Calculated properties

When hexagonal Al3Zr4 (P6/mmm) is calculated with r2SCAN meta-GGA, the energy above hull is 0.0 meV/atom, the cohesive energy is 5.30 eV/atom, the states at Fermi level is 0.47 per eV per atom, the unenhanced Sommerfeld coefficient is 7.70 mJ/(mol K²) and the density is 5.36 g/cm³. In the lab, it shows a density of 5.3 g/cm³.